DFT results

tetragonal Ag₈Au in #139 / DFT (r2SCAN) / cell volume per atom: 17.3 Å3/atom
trigonal CdZnTeSe in #156 / r2SCAN+rVV10 / in-plane (ab) electron effective mass: 0.10 m_0 / electron m* (∥ c): 0.13 m_0
BeZnSi2As4 in I-4, Si vacancy, site 2b at 0 0 0.5 / r2SCAN with HSE06 band edges (remark: further charges may be stable) / unpaired electron count at charge +2: 0.00 / unpaired electron count at charge +1: 1 / unpaired electron count at charge 0: 0.00 / unpaired electron count at charge -2: 2 / unpaired electron count at charge -3: 1
tetragonal Ba₂Au₃ZnGe₄ in #115 / DFT (r2SCAN) / magnitude of the Zn quadrupole coupling constant: 7.04 MHz / frequency of the uppermost Zn NQR line: 2.11 MHz
orthorhombic C₁₀H₁₀N₄O₆ in #43 / DFT (r2SCAN) / r2SCAN band gap without spin-orbit coupling: 2.08 eV
tetragonal ScMn₂Ga₅ in #139, spins ferromagnetic / DFT-PBEsol / cell volume per atom: 14.7 Å3/atom
orthorhombic Mn₂ZnSn in #63, (110) face / r2SCAN+rVV10 / surface energy σ: 1.01 J/m2
Ti(101̄1) (P6₃/mmc)/SrTiO₃(100) (Pm3̄m) stack / r2SCAN+rVV10 / shortest interatomic distance across the interface: 1.99 angstrom / dipole-induced potential shift at the interface: 0.129 eV
tetragonal Rb₂AuPuO₆ in #139 / r2SCAN shifted to the HSE06 gap / no(589 nm): 3.78 / real part of the refractive index for E ∥ c at 589 nm: 2.12
tetragonal CaFeB in #129 / r2SCAN+rVV10 / iron site moment: 1.15 Bohr magnetons / boron site moment: -0.10 Bohr magnetons
hexagonal Pd₃B in #182 / DFT (r2SCAN) / CIE 1976 lightness: 80 / a* value: 0.00 / CIELAB b*: 6 / CIELAB chroma: 6
orthorhombic Co₂(SeO₃)F₂ in #62, at 600 K / r2SCAN+U / lattice thermal conductivity κL: 2.7 W/m-K / lattice thermal conductivity κl in the absence of isotopic disorder: 2.7 W/m-K / lattice thermal conductivity of a polycrystal with 100 nm grains: 2.3 W/m-K / thermal diffusivity of the lattice: 0.86 mm²/s / CV: 3.19 MJ/(m³ K) / heat-capacity-weighted anharmonic linewidth-to-frequency ratio in percent: 4.9
triclinic Cu₂AlBS₄ in #1 / SevenNet-0 (machine-learned potential) / B0: 92 GPa
NiGa2S4 in C2 / DFT (r2SCAN) / stiffness matrix element C44: 42.7 GPa / stiffness matrix element C55: 29.6 GPa / stiffness matrix element C66: 35.5 GPa / stiffness matrix element C15: -10.0 GPa / stiffness matrix element C25: -3.0 GPa / stiffness matrix element C35: 7.5 GPa
orthorhombic LaCo₂Zn₃ in #51 / DFT (r2SCAN) / Vzz at the La nucleus: 12.8 ×10²¹ V/m² / electric field gradient asymmetry η at the lanthanum nucleus: 0.13 / magnitude of the La quadrupole coupling constant: 63.6 MHz / frequency of the uppermost La NQR line: 13.6 MHz / Vzz at the Co nucleus: -3.36 ×10²¹ V/m² / electric field gradient asymmetry η at the cobalt nucleus: 0.33
orthorhombic Sr₃MgGa₃ in #63 / DFT (r2SCAN) / magnesium site moment: -0.04 Bohr magnetons
orthorhombic YMg₆Zn₆ in #71 / DFT (r2SCAN) / cell volume per atom: 18.2 Å3/atom
V2GaC in P63/mmc / DFT (r2SCAN) / directionally averaged linear thermal expansion coefficient αL at 100 K: 3.5 ppm/°C / directionally averaged linear thermal expansion coefficient αL at 200 K: 6.2 ppm/°C / directionally averaged linear thermal expansion coefficient αL at 300 K: 7.5 ppm/°C / directionally averaged linear thermal expansion coefficient αL at 400 K: 8.1 ppm/°C / directionally averaged linear thermal expansion coefficient αL at 500 K: 8.5 ppm/°C / directionally averaged linear thermal expansion coefficient αL at 700 K: 8.9 ppm/°C
triclinic La₄Se₅S in #2 / DFT (r2SCAN) / softest optical mode frequency at q = 0 (negative if unstable): 59.27 cm⁻¹ / relative permittivity εr (electronic contribution, averaged over directions): 5.792 / isotropically averaged refractive index n(λ → ∞): 2.407
LiTl2CuTe2 in Ibam / r2SCAN+rVV10 / me*[010]: 0.17 m_0 / electron m* (∥ c): 0.21 m_0 / me*[100]: 0.36 m_0
MgSr2Zn in P4/mmm / DFT-PBEsol (remark: without LO-TO splitting) / ω_max(Γ): 167 cm⁻¹
GaHf3N2 in P63/mmc / DFT (r2SCAN) / root mean square atomic displacement (Ga, ∥ c, 298 K): 0.058 angstrom / root-mean-square displacement of gallium perpendicular to the c axis at 298 K: 0.104 angstrom / root mean square atomic displacement (Hf, ∥ c, 298 K): 0.056 angstrom / root-mean-square displacement of hafnium perpendicular to the c axis at 298 K: 0.053 angstrom / root mean square atomic displacement (N, ∥ c, 298 K): 0.063 angstrom / root-mean-square displacement of nitrogen perpendicular to the c axis at 298 K: 0.061 angstrom
triclinic Ti₈FeCo₃In₄ in #1, at 4 GPa / hybrid DFT (HSE06) / calculated energy band gap: 0.00 eV
monoclinic Rb₅UO₅ in #12 / r2SCAN+U / real part of the dielectric function at 633 nm: 2.7 / imaginary part of the relative permittivity at 633 nm: 0.65